ordered HgBr$_{0.25}$Cl$_{1.25}$I$_{0.5}$ in #42 by r2SCAN+D3(BJ) (remark: doubtful: the cell and its end members may not have kept one structure) => energy of mixing from Hg2Br3I and Hg2Cl3I in the Pmm2 structure 4.868 meV/atom